Computed values

## ZnNi4O5 (space group No. 12)
r2SCAN+U results
bulk modulus: 209 GPa

## V3OF5 (space group C2/m)
r2SCAN+U results
nearest-neighbour V–O distance: 1.92 Å
nearest-neighbour V–F distance: 2.04 Å

## (0001) YZnGe surface (space group No. 194), outermost layer Zn, subsurface Ge
r2SCAN results
work function Φ: 4.71 eV

## Mo2Fe3Al (space group P4/mmm)
OFR2 results
net magnetic moment μ: 0.40 μ_B/atom

## Cu3NbTe3Se (space group No. 160)
r2SCAN+rVV10 and r2SCAN results
position of the strongest Raman peak: 192 cm-1
area % of the strongest Raman peak: 57
scattering efficiency of the strongest Raman line: 9900 ×10⁻⁹ per cm per sr
summed Raman efficiency ΣS_i (all peaks): 17000 ×10⁻⁹ per cm per sr
average electronic dielectric constant: 8.87

## HfZr2Ni4Bi4 (space group No. 42), neutral Bi vacancy (V(Bi)) (8-fold site), 33-atom cell
HISS results
calculated energy gap between occupied and unoccupied states: 0.290 eV
cell spin magnetic moment: 1 Bohr magnetons
maximum spin magnetic moment on a single atom: 0.309 Bohr magnetons

## Pd3Ag4Au (space group Immm)
r2SCAN results
Drude plasma frequency: 6.14 eV
rms band velocity at the Fermi level: 8.81 ×10⁵ m/s
ρλ: 12.0 ×10⁻¹⁶ Ω m²
plasma frequency along the direction where it is lowest: 5.92 eV
max. plasma freq.: 6.35 eV
best-axis ρλ: 10.5 ×10⁻¹⁶ Ω m²

## Ba4Ti3O10 (space group No. 42)
r2SCAN results
position of the strongest Raman peak: 293 cm-1
area % of the strongest Raman peak: 20
scattering efficiency of the strongest Raman line: 830 ×10⁻⁹ per cm per sr
summed Raman efficiency ΣS_i (all peaks): 4100 ×10⁻⁹ per cm per sr
average electronic dielectric constant: 4.99

## LaMg3Zn3 (space group No. 176)
r2SCAN results
Im ε_inter at ħω = 0.5 eV: 100
Im ε_inter at ħω = 0.75 eV: 66
Im ε_inter at ħω = 1 eV: 53
Im ε_inter at ħω = 1.25 eV: 42
Im ε_inter at ħω = 1.5 eV: 38
Im ε_inter at ħω = 2 eV: 23

## K3Rh(C2O4)2Cl2·4H2O (space group No. 12)
r2SCAN results
C 2p electron count per atom (filled states): 1.9
centroid of the occupied C 2p PDOS (E_VBM = 0): -6.91 eV
O 2p electron count per atom (filled states): 4.8
centroid of the occupied O 2p PDOS (E_VBM = 0): -4.06 eV
Cl 3p electron count per atom (filled states): 5.5
centroid of the occupied Cl 3p PDOS (E_VBM = 0): -2.41 eV

## BaLa2PdO5 (space group No. 127)
r2SCAN results
11 component of the elastic stiffness tensor in Voigt notation: 186 GPa
12 component of the elastic stiffness tensor in Voigt notation: 99.4 GPa
13 component of the elastic stiffness tensor in Voigt notation: 78.6 GPa
33 component of the elastic stiffness tensor in Voigt notation: 227 GPa
44 component of the elastic stiffness tensor in Voigt notation: 44.5 GPa
66 component of the elastic stiffness tensor in Voigt notation: 62.3 GPa

## SrTeSe2 (space group No. 6), Sb-for-Se substitution (Sb(Se)), site 2c at -0.01 0.25 0.65, in the growth that favours it most
r2SCAN+rVV10 with HSE06 band edges results
remark: further charges may be stable
formation energy for EF in the middle of the band gap: 1.71 eV

## Rb2CaNpO4 (space group No. 10), recoil-free γ-ray resonance absorption by neptunium-237
r2SCAN results
Np isomer shift relative to NpAl2: -7 mm/s

## MgIn2N2 (space group No. 166), N vacancy (V(N))
a hydrogen-like model (on r2SCAN's band mass) results
remark: a hydrogen-like estimate
donor ionization energy ΔED from the conduction band edge: 0.00 eV
deepest defect energy level (above the VBM or below the CBM, whichever is closer): 0.00 eV

## YRh6In5 (space group Cmmm)
r2SCAN results
average Bader volume per Y atom: 13.1 Å^3
average Bader volume per Rh atom: 18.8 Å^3
average Bader volume per In atom: 15.5 Å^3

## LaPd2Pt3 (space group No. 191)
r2SCAN results
modulus of elasticity in shear: 67.1 GPa
Young's modulus (Y): 179 GPa
Poisson ratio: 0.33
calculated density: 14 g/cm3
bulk modulus −V(∂P/∂V): 175 GPa
A^U: 0.05

## CrZrSe4 (space group No. 10)
r2SCAN+rVV10 results
44 component of the elastic stiffness tensor in Voigt notation: 11.5 GPa
55 component of the elastic stiffness tensor in Voigt notation: 13.1 GPa
66 component of the elastic stiffness tensor in Voigt notation: 29.6 GPa
15 component of the elastic stiffness tensor in Voigt notation: -7.7 GPa
25 component of the elastic stiffness tensor in Voigt notation: 4.1 GPa
35 component of the elastic stiffness tensor in Voigt notation: 0.4 GPa

## KCaSbCl6 (space group No. 149)
r2SCAN+rVV10 results
convex hull distance ΔE_hull: 36 meV/atom
atomization energy per atom: 3.45 eV/atom
calculated density: 2.49 g/cm3
formation enthalpy with spin-orbit coupling: -1.913 eV/atom

## (100) LaCo2AsN surface (space group No. 63), outermost layer LaCo2AsN, subsurface LaCo2AsN
r2SCAN results
local moment on the cobalt atoms nearest the surface: 1.36 Bohr magnetons

## KThReN4 (space group No. 11)
r2SCAN results
K 3p electron count per atom (filled states): 6.0
centroid of the occupied K 3p PDOS (E_VBM = 0): -12.71 eV
Th 6d electron count per atom (filled states): 1.6
centroid of the occupied Th 6d PDOS (E_VBM = 0): -2.58 eV
Th 5f electron count per atom (filled states): 0.6
centroid of the occupied Th 5f PDOS (E_VBM = 0): -1.33 eV

## Ba2ZnGa7 (space group No. 115)
r2SCAN with the coupling to phonons results
Sommerfeld coefficient γ (r2SCAN, SOC-corrected where applicable): 7.78 mJ/(mol K²)

## YRh4Sn3 (space group No. 166)
r2SCAN results
avg. Im ε_inter for λ from 800 to 2500 nm: 31

## Y2ScAg2 (space group P4/mbm)
r2SCAN results
average volume per atom: 24.9 Å^3/atom

## glassy gallium tin zinc oxide (Ga0.53Sn0.36Zn0.11O1.625)
r2SCAN+rVV10 results
remark: a learned potential made the glass
mass density (ρ): 5.907 g/cm3
Young's modulus (Y): 126.581 GPa
average cation CN: 5.106
average bond length d_avg: 1.982 Å
ΔE_form: -1.855 eV/atom